Computed values

According to HSE06+D3, rock salt rubidium iodide has a unit cell volume (Z = 4) of 374.9 Å³ and a volume per atom of 46.86 Å³.

At the DFT (PBEsol) level, the indium gallium phosphide InGa3P4 (space group Pmm2, orthorhombic) shows a unit cell volume of 170.5 Å³ and a number of formula units Z of 1.

According to r2SCAN meta-GGA, intermetallic Sc2MgAl (space group P4/mmm, tetragonal) has a unit cell volume of 85.28 Å³ and a number of atoms in the cell of 4.

At the SevenNet-0 (machine-learned potential) level, intermetallic CoIn2 (space group P4/mmm, tetragonal) shows a unit cell volume of 59.19 Å³ and a number of atoms in the cell of 3.

According to PBE+U, NaPCrO4 (space group R-3, rhombohedral) has a unit cell volume (hexagonal axes, 42 atoms) of 569.1 Å³.

According to DFT (PBEsol), the cesium palladium carbide Cs2PdC2 (space group P-3m1, trigonal) has a unit cell volume (Z = 1) of 141.8 Å³.

At the r²SCAN+D3(BJ)+SOC level, YPt2Al (space group R-3m) shows a unit cell volume (hexagonal axes) of 224.1 Å³ and a number of atoms in the cell of 12.

According to r2SCAN meta-GGA, the palladium titanium silicide Pd2TiSi (space group Cmcm, orthorhombic) has a unit cell volume (16 atoms) of 237.6 Å³.

According to DFT (PBEsol), the lithium iron oxide Li2FeO4 (space group Cmcm, orthorhombic) (remark: not the ground state) has a unit cell volume (Z = 4) of 293.9 Å³.

According to r²SCAN+rVV10, CsTaSiS5 (space group P-1, triclinic) has a unit cell volume of 406.4 Å³ and a number of formula units Z of 2.

According to SevenNet-l3i5 (machine-learned potential), ZrNb2WC4 (space group C2/m) has a unit cell volume of 186.4 Å³ and a number of formula units Z of 2.

According to DFT-LDA, CdIn2GeO6 (space group P-6m2, hexagonal) has a unit cell volume of 126.8 Å³ and a number of atoms in the cell of 10.

At the r²SCAN+D3(BJ) level, KTlSeS (space group Ima2, orthorhombic) shows a unit cell volume of 431.7 Å³, a number of formula units Z of 4 and a volume per atom of 26.98 Å³.

At the optB88-vdW level, Sn4SSeTe2 (space group P2/m, monoclinic) shows a unit cell volume of 245.6 Å³, a number of formula units Z of 1 and a volume per atom of 30.69 Å³.

According to HSE06 hybrid DFT, the sodium lithium titanium chloride Na2LiTiCl6 (space group P-3m1, trigonal) has a unit cell volume of 268.2 Å³, a number of formula units Z of 1 and a volume per atom of 26.82 Å³.

At the DFT (PBE) level, Ti2Nb3 (space group I4/mmm) shows a unit cell volume of 176.3 Å³ and a number of formula units Z of 2.

At the r2SCAN meta-GGA level, the scandium indium gold selenide Sc2InAuSe4 (space group P2/m, monoclinic) shows a unit cell volume (Z = 1) of 191.1 Å³ and a volume per atom of 23.89 Å³.

At the DFT (PBE) level, ThSi2-type barium digermanide (space group I4_1/amd, tetragonal) shows a unit cell volume (Z = 4) of 344.6 Å³.

At the PET-OMAD-S (machine-learned potential) level, VMo (space group Fd-3m) shows a unit cell volume of 225.6 Å³ and a number of atoms in the cell of 16.

At the DFT (PBEsol) level, EuPtAl2 (space group Cmcm) shows a unit cell volume (16 atoms) of 320.1 Å³.

At the HSE06 hybrid DFT level, high-temperature clinoenstatite (magnesium metasilicate) shows a unit cell volume (Z = 8) of 432.8 Å³.

At the MACE-MPA-0 (machine-learned potential) level, CdZrGeO5 (space group C2/c, monoclinic) shows a unit cell volume of 475.0 Å³ and a number of atoms in the cell of 32.

According to r²SCAN+rVV10, intermetallic FeCo8 (space group I4/mmm, tetragonal) has a unit cell volume of 195.1 Å³ and a number of atoms in the cell of 18.

According to DFT (PBEsol), intermetallic Sr2IrNi (space group R3m, rhombohedral) has a unit cell volume (hexagonal axes, Z = 3) of 355.5 Å³.

At the vdW-DF3-opt2 level, the cesium gadolinium mercury selenide CsGdHgSe3 (space group Cmcm, orthorhombic) shows a unit cell volume of 746.4 Å³ and a number of formula units Z of 4.

At the PET-OMat-S (machine-learned potential) level, ordered Nb0.25Ta0.75Si (space group Pmm2, orthorhombic) shows a unit cell volume (8 atoms) of 129.1 Å³.

According to DFT-LDA, ordered OsOBr0.5Cl1.5 (space group C2, monoclinic) has a unit cell volume of 278.2 Å³, a number of atoms in the cell of 16 and a volume per atom of 17.39 Å³.

According to HSE06 hybrid DFT, Cu2InAlS2Se2 (space group P1, triclinic) has a unit cell volume of 172.9 Å³, a number of formula units Z of 1 and a volume per atom of 21.62 Å³.

At the r2SCAN meta-GGA level, the calcium lanthanum platinum silicide CaLa3Pt2Si2 (space group Pm, monoclinic) shows a unit cell volume (8 atoms) of 204.2 Å³.

At the PET-OMat-S (machine-learned potential) level, Fe2Co (space group P-3m1) shows a unit cell volume (Z = 2) of 68.94 Å³.

At the r2SCAN meta-GGA level, cadmium aluminate (space group Pnma, orthorhombic) shows a unit cell volume (28 atoms) of 263.1 Å³.

At the DFT (PBEsol) level, HfGe3O8 (space group P2/m) shows a unit cell volume (12 atoms) of 121.9 Å³.